Simulation summary

Q: What does DFT-r2SCAN give for GdPt₂ in I4₁/amd, No. 141?
A: The cell volume V is 256.9 Å³ and the number of formula units Z is 4.

Task: estimate the DFT-HSE06 result for NaAgIn₂Te₄ in I4̄2m, No. 121.
Answer: cell volume V 576.7 Å³, number of atoms in the cell 16 and volume per atom 36.05 Å³

Task: estimate the optB88-vdW result for Sc₄Al₃ in P6/mmm, No. 191.
Answer: cell volume V (7 atoms) 140.6 Å³ and volume per atom 20.09 Å³

Q: What does BEEF-vdW give for Cs3TlCd2Ti2O8 in P-4?
A: The cell volume V (Z = 1) is 337.4 Å³ and the volume per atom is 21.09 Å³.

Task: estimate the DFT-r2SCAN result for LaAuS2 in P21/c.
Answer: cell volume V 435.2 Å³ and number of formula units Z 4

Task: estimate the rev-vdW-DF2 result for WReSe4 in P-6m2.
Answer: cell volume V 122.5 Å³, number of atoms in the cell 6 and volume per atom 20.42 Å³

Task: estimate the DFT (LDA) result for NaCd4P3 in R-3m.
Answer: cell volume V (hexagonal axes, Z = 3) 512.6 Å³ and volume per atom 21.36 Å³

Q: What does PET-OMAD-S (machine-learned potential) give for LiF in Fm-3m?
A: The cell volume V is 64.12 Å³ and the number of atoms in the cell is 8.

Task: estimate the DFT-PBE result for Ta in Im-3m.
Answer: cell volume V (2 atoms) 36.45 Å³ and volume per atom 18.23 Å³

Task: estimate the DFT-PBEsol result for KMgSbBr₂Cl₄ in C2, No. 5.
Answer: cell volume V (18 atoms) 554.0 Å³

Q: What does DFT-r2SCAN give for Nb5Pt3 in Cmmm?
A: The cell volume V is 268.9 Å³ and the number of atoms in the cell is 16.

Task: estimate the DFT-HSE06 result for chalcopyrite ZnSnP₂.
Answer: cell volume V 364.5 Å³ and number of formula units Z 4

Q: What does DFT-r2SCAN give for Na2MgSn2S6 in C2/m?
A: The cell volume V (Z = 2) is 488.2 Å³ and the volume per atom is 22.19 Å³.

Q: What does DFT-r2SCAN give for Zn3As2O6 in Pbam?
A: The cell volume V is 689.9 Å³ and the number of atoms in the cell is 44.

Task: estimate the r2SCAN+U result for Fe₃O₄ in P4₁, No. 76.
Answer: cell volume V (Z = 4) 300.7 Å³

Q: What does vdW-DF-C09 give for CsH in Pm3̄m, No. 221?
A: The cell volume V is 51.86 Å³ and the number of formula units Z is 1.

Task: estimate the DFT-PBEsol result for CaYPd6Au4 in Immm.
Answer: cell volume V (Z = 2) 440.6 Å³

Q: What does OFR2 give for LuNi in Pnma, No. 62?
A: The cell volume V (8 atoms) is 144.8 Å³.

Q: What does DFT-r2SCAN give for PdSe2 in Pa-3?
A: The cell volume V (Z = 4) is 242.6 Å³.

Q: What does SevenNet-l3i5 (machine-learned potential) give for L12 FeNi₃?
A: The cell volume V is 44.28 Å³ and the number of formula units Z is 1.

Task: estimate the DFT-PBEsol result for AgInVF₆ in F4̄3m, No. 216.
Answer: cell volume V 605.8 Å³, number of formula units Z 4 and volume per atom 16.83 Å³

Q: What does DFT-HSE06 give for K₂AgAuH₆ in I4/mmm, No. 139?
A: The cell volume V is 302.8 Å³, the number of atoms in the cell is 20 and the volume per atom is 15.14 Å³.

Q: What does DFT-PBE give for In2PSb in R3m?
A: The cell volume V (hexagonal axes, 12 atoms) is 372.1 Å³.

Q: What does DFT-PBEsol give for Ag₄PtCu₃ in C2/m, No. 12?
A: The cell volume V is 234.2 Å³, the number of formula units Z is 2 and the volume per atom is 14.64 Å³.

Q: What does MACE-MPA-0 (machine-learned potential) give for GaPO₄ in C222₁, No. 20?
A: The cell volume V (Z = 4) is 373.2 Å³ and the volume per atom is 15.55 Å³.

Task: estimate the MS-B86bl result for Y₂Cr₂C₃ in C2/m, No. 12.
Answer: cell volume V (14 atoms) 188.6 Å³

Q: What does PET-MAD-S 1.6 (machine-learned potential) give for La₂Al₂Se in R3̄m, No. 166?
A: The cell volume V (hexagonal axes, 15 atoms) is 406.5 Å³ and the volume per atom is 27.10 Å³.

Q: What does DFT-PBEsol give for V3TaNb2C6 in P-6?
A: The cell volume V (Z = 1) is 132.7 Å³ and the volume per atom is 11.06 Å³.

Task: estimate the r2SCAN+rVV10 result for Zr₂Te₅ in Pmma, No. 51.
Answer: cell volume V 465.4 Å³ and number of formula units Z 2

Task: estimate the r2SCAN+U result for LiMn₃O₃F in Amm2, No. 38.
Answer: cell volume V 205.6 Å³ and number of formula units Z 2

Task: estimate the PET-MAD-S 1.6 (machine-learned potential) result for BaRhZn₂ in R3m, No. 160.
Answer: cell volume V (hexagonal axes, Z = 3) 281.6 Å³ and volume per atom 23.46 Å³

Task: estimate the DFT-r2SCAN result for NiAuSn₈ in C222, No. 21.
Answer: cell volume V (20 atoms) 481.6 Å³